Computed values

[DFT-r2SCAN] Hf₃Zn₁₁ in Cmmm: unit-cell volume (Z = 2) = 439.6 Å³, volume per atom = 15.70 Å³
[MACE-MPA-0 (machine-learned potential)] moganite (silica) in C2/c: unit-cell volume (Z = 12) = 495.2 Å³
[r2SCAN+rVV10] Cs₂(N₃)Cl in P4/mbm: conventional cell volume (12 atoms) = 302.4 Å³, volume per atom = 25.20 Å³
[DFT-PBE] orthorhombic platinum silicide: unit cell volume = 123.0 Å³, number of formula units Z = 4
[DFT (LDA)] indium antimonide (InSb): volume of the unit cell = 270.4 Å³, number of atoms in the cell = 8, volume per atom = 33.80 Å³
[PBE+D3(BJ)] PbSnP₂ in R3m: conventional cell volume (hexagonal axes, 12 atoms) = 365.9 Å³
[DFT-r2SCAN] ScTaOs₂ in Fm3̄m: unit-cell volume = 256.8 Å³, number of atoms in the cell = 16
[PBE+D3] NaIn₂ in I4/mmm: cell volume (6 atoms) = 154.7 Å³
[SevenNet-l3i5 (machine-learned potential)] Cu₄Ag₃Sn₃ in P3m1: unit cell volume = 193.7 Å³, number of atoms in the cell = 10
[DFT-r2SCAN] Pd₃B₂ in Pmn2₁: cell volume V (80 atoms) = 974.4 Å³
[DFT-PBE] AgAl5Se8 in F-43m: unit cell volume (56 atoms) = 1257 Å³, volume per atom = 22.45 Å³
[DFT-r2SCAN] Sc2Ag2Ti2Se7S in Cm: conventional cell volume = 654.2 Å³, number of atoms in the cell = 28
[DFT-r2SCAN] KGaAl in P4/nmm: unit cell volume = 161.3 Å³, number of atoms in the cell = 6
[DFT-r2SCAN] ordered Hf₀.₅Ti₀.₅Cr₂ in Pmma: conventional cell volume (12 atoms) = 167.3 Å³, volume per atom = 13.94 Å³
[DFT-PBEsol] Rh6PtNi in P-6m2: unit cell volume = 107.6 Å³, number of atoms in the cell = 8
[DFT-r2SCAN] Cu₃TeSe₃Br in R3m: unit cell volume (hexagonal axes) = 562.7 Å³, number of formula units Z = 3
[DFT-r2SCAN] GaAlN₂ in C2/m: unit cell volume = 167.0 Å³, number of formula units Z = 4
[optPBE-vdW] OsAs6O12 in R-3: volume of the unit cell (hexagonal axes, Z = 3) = 847.2 Å³
[DFT-PBEsol] IrPd₅Si₃ in I4̄m2: unit cell volume = 268.7 Å³, number of atoms in the cell = 18, volume per atom = 14.93 Å³
[SevenNet-0 (machine-learned potential)] HfPtBi in I4mm: unit cell volume = 138.6 Å³, number of atoms in the cell = 6
[r2SCAN+D3(BJ)] SrTl in Pm3̄m: conventional cell volume (Z = 1) = 65.56 Å³
[DFT-PBEsol] Hf₃CN₂ in P2₁/m: volume of the unit cell = 139.6 Å³, number of formula units Z = 2
[PET-OMat-S (machine-learned potential)] YPd₅Ge₂ in Immm: volume of the unit cell = 278.9 Å³, number of atoms in the cell = 16
[r2SCAN+rVV10] Bi₆Mo₂O₁₅ in P1: unit cell volume = 348.9 Å³, number of atoms in the cell = 23
[DFT-r2SCAN] Nb14VRu in P4/mmm: volume of the unit cell (16 atoms) = 279.0 Å³
[DFT-PBE] TiRuO₄ in Cmmm: volume of the conventional unit cell (Z = 2) = 129.5 Å³
[rMS-RPBEl] titanium orthosilicate (TiSiO₄) in Cmmm: conventional cell volume = 112.2 Å³, number of formula units Z = 2
[DFT-r2SCAN] Ti9Mo6N14 in P63/mcm: cell volume V (58 atoms) = 578.3 Å³, volume per atom = 9.970 Å³
[SevenNet-l3i5 (machine-learned potential)] PbCdSe2 in R3m: unit cell volume (hexagonal axes) = 418.4 Å³, number of formula units Z = 3
[r2SCAN+D3(BJ)] titanium trisulfide (TiS₃) in P2₁/m: cell volume (Z = 2) = 147.0 Å³
[r2SCAN+U] V₂SiO₆ in P2₁/c: unit cell volume = 426.6 Å³, number of atoms in the cell = 36
[DFT-r2SCAN] Be2Ga2Al4O11 in C2/c: volume of the conventional unit cell (Z = 4) = 652.8 Å³